First-principles data

Ba₃Cr₂O₈ (barium chromate(V)) [#166] by LDA → conventional cell volume (hexagonal axes) 571.0 Å³, number of atoms in the cell 39, volume per atom 14.64 Å³
Co₂PdNi₅ [#160] by GGA-PBEsol → conventional cell volume (hexagonal axes) 265.0 Å³, number of atoms in the cell 24
CoAuSn₂ [#164] by MACE-MPA-0 (machine-learned potential) → conventional cell volume (Z = 1) 79.33 Å³, volume per atom 19.83 Å³
Mg₃BeCd₂Se₆ [#1] by GGA-PBEsol → conventional cell volume 298.7 Å³, number of formula units Z 1